Calculated properties

According to r2SCAN+U, monoclinic Zn7Ni11AlCmO32 (Cm, No. 8) has a unit cell volume (104 atoms) of 1034 Å³. According to DFT (r2SCAN), Li4PtAs2 (Pnnm) has a cell volume V (Z = 2) of 228.9 Å³ and a volume per atom of 16.35 Å³. At the DFT-PBE level, delta-WN shows a cell volume (Z = 1) of 20.70 Å³ and a volume per atom of 10.35 Å³. At the DFT (r2SCAN) level, ThCr2Si2-type SrPd2Sb2 (I4/mmm) shows a unit cell volume (Z = 2) of 237.9 Å³.